Mo6PtIr [Pm-3, #200]
functional: PET-OMAD-S (machine-learned potential)
conventional cell volume (8 atoms): 121.1 Å³
volume per atom: 15.14 Å³

LuAuBi [P63/mmc, #194]
functional: r2SCAN meta-GGA
unit cell volume (12 atoms): 305.9 Å³

HoBeGe [P63/mmc]
functional: r2SCAN meta-GGA
unit cell volume: 105.7 Å³
number of atoms in the cell: 6
volume per atom: 17.61 Å³

GaSnO2 [R-3m, #166]
functional: r2SCAN meta-GGA
volume of the conventional unit cell (hexagonal axes, 12 atoms): 159.1 Å³
volume per atom: 13.26 Å³

Sc2GaAl [Fm-3m]
functional: MS-B86bl
conventional cell volume: 309.4 Å³
number of formula units Z: 4

CsRb2CuCl5 [I422, #97]
functional: r²SCAN+U+rVV10
unit cell volume (36 atoms): 1097 Å³

Y2PdPtGa4Al8 [I4/mmm, #139]
functional: r2SCAN meta-GGA
cell volume: 579.2 Å³
number of atoms in the cell: 32

Sn3(PO4)2 [C2/c]
functional: r2SCAN meta-GGA
unit cell volume (Z = 4): 828.4 Å³

Cu2HgO4 [I41/amd]
functional: r²SCAN+U
volume of the conventional unit cell (28 atoms): 347.2 Å³

Sc2TiRu3 [P-3m1, #164]
functional: DFT (PBEsol)
volume of the unit cell: 91.42 Å³
number of formula units Z: 1

HfZr3Pd [I4mm, #107]
functional: r2SCAN meta-GGA
volume of the unit cell (10 atoms): 211.3 Å³
volume per atom: 21.13 Å³

BaCuAs [P63/mmc, #194]
functional: r²SCAN+rVV10
volume of the conventional unit cell (6 atoms): 148.2 Å³
volume per atom: 24.70 Å³

RbAlAsH [P63mc]
functional: HSE06 hybrid DFT
volume of the conventional unit cell: 186.5 Å³
number of formula units Z: 2
volume per atom: 23.32 Å³

LuBiC3N6 [R3, #146]
functional: HSE06 hybrid DFT
conventional cell volume (hexagonal axes, Z = 3): 542.7 Å³

BNbO4 [F-43m]
functional: WC
cell volume V: 444.4 Å³
number of atoms in the cell: 24

MnTe [Cmc21, #36]
functional: r2SCAN meta-GGA
conventional cell volume: 252.1 Å³
number of formula units Z: 4

BaTiN2 [Cmce, #64]
functional: r2SCAN meta-GGA
unit cell volume: 569.6 Å³
number of formula units Z: 8
volume per atom: 17.80 Å³

Na2YScSe3S [Pm, #6]
functional: HSE06 hybrid DFT
volume of the unit cell: 189.1 Å³
number of formula units Z: 1
volume per atom: 23.64 Å³

WMoN2 [Pmc21, #26]
functional: DFT (PBEsol)
volume of the unit cell: 79.16 Å³
number of formula units Z: 2
volume per atom: 9.895 Å³

FeInV2O8 [Pnnm, #58]
functional: r²SCAN+U
unit cell volume: 306.5 Å³
number of atoms in the cell: 24

IrRh2Zn [Cmmm, #65]
functional: HSE06 hybrid DFT
unit cell volume: 109.1 Å³
number of formula units Z: 2

Ni4Al [I4/m, #87]
functional: r²SCAN+rVV10
volume of the conventional unit cell (Z = 2): 107.7 Å³

Pt2MnGa [Fm-3m, #225]
functional: WC
volume of the unit cell (16 atoms): 233.4 Å³
volume per atom: 14.58 Å³

AlInP2 [P-4m2, #115]
functional: PET-OMAD-S (machine-learned potential)
conventional cell volume (4 atoms): 91.06 Å³

PuGe2 [P6/mmm, #191]
functional: MACE-MPA-0 (machine-learned potential)
remark: not the ground state
unit-cell volume: 64.06 Å³
number of atoms in the cell: 3

ScZnPO [P4/nmm]
functional: AM05
volume of the unit cell (Z = 2): 114.0 Å³

Ba3GeI2 [Fddd, #70]
functional: r²SCAN+rVV10
unit cell volume: 4165 Å³
number of formula units Z: 16
volume per atom: 43.39 Å³

NaLi3B2F10 [C2/m]
functional: r2SCAN meta-GGA
cell volume V (32 atoms): 340.4 Å³

ZrFePd2 [I4/mmm, #139]
functional: HSEsol
unit-cell volume: 124.4 Å³
number of formula units Z: 2
volume per atom: 15.55 Å³

W2B3 [Imm2, #44]
functional: HSE12s
cell volume V (10 atoms): 95.63 Å³
volume per atom: 9.563 Å³

zinc-blende BP [F-43m]
functional: DFT-LDA
unit-cell volume (8 atoms): 91.04 Å³

BaC4O4 [I4/mcm, #140]
functional: r²SCAN+rVV10
unit-cell volume (Z = 4): 494.6 Å³